Simulation summary

Q: What does DFT-r2SCAN give for As3 Ge1 Hf3 Nb1 O18 (space group Cm)?
A: The net moment per formula unit is 0.00 μB.

Q: What does DFT-r2SCAN give for AuCrTe2 (space group R-3m) (remark: other calculations of this phase find no net moment)?
A: The total spin moment per formula unit is 3.00 μB.

Q: What does DFT-r2SCAN give for Cu2 Ge1 Hg1 S1 Se3 (space group Cm)?
A: The net moment is 0.00 μB/formula unit.

Task: estimate the DFT-r2SCAN result for PbHf15O32 (space group Im-3m).
Answer: magnetic moment 0.00 μB per formula unit

Task: estimate the DFT-r2SCAN result for In1 Lu1 O3 (space group P6₃cm).
Answer: magnetic moment 0.00 μB per formula unit

Q: What does DFT-r2SCAN give for Ba1 K2 O4 (space group C2/m)?
A: The total magnetic moment per formula unit is 0.00 μB.

Q: What does WC give for Ni5Si (space group Pmmn)?
A: The total magnetic moment is 0.37 μB/formula unit.

Q: What does DFT-r2SCAN give for beta-Eu₂SiO₄?
A: The magnetic moment is 14.0 μB per formula unit.

Task: estimate the B3LYP result for Ca15 O48 Sn17 (space group R3).
Answer: magnetic moment 0.00 μB/formula unit

Q: What does DFT-r2SCAN give for In1 S6 Sc3 (space group I4₁/amd)?
A: The total magnetic moment is 0.00 μB per formula unit.

Q: What does DFT-r2SCAN give for Pb7C2 (space group P21/m)?
A: The net magnetic moment is 0.00 μB per formula unit.

Q: What does r2SCAN+U give for Li1 O8 V4 (space group C2/m) (remark: the magnetic order is undecided)?
A: The magnetic moment is 0.00 μB/formula unit.

Task: estimate the PBEsol+SOC result for Al2 Cr1 Ge2 Nb3 (space group P3m1) (remark: not the ground state).
Answer: net moment 1.36 μB/formula unit

Q: What does DFT-PBE give for O4 Rh1 Sr2 (space group I4/mmm)?
A: The net magnetic moment per f.u. is 0.87 μ_B.

Q: What does DFT-r2SCAN give for Au1 Rb3 Si4 (space group Pmmn)?
A: The total magnetic moment is 0.00 μB/formula unit.

Q: What does DFT-r2SCAN give for Ca2MgZn (space group Fm-3m)?
A: The magnetic moment is 0.00 μB/formula unit.